Simulation summary

Compound  Space group  Functional  Magnetic anisotropy constant [MJ/m³]  Magnetic anisotropy energy [meV per magnetic atom]  Spin magnetisation [T]
Mn7GeN2  P4/mmm  r2SCAN+SOC  -0.83  -0.094  0.24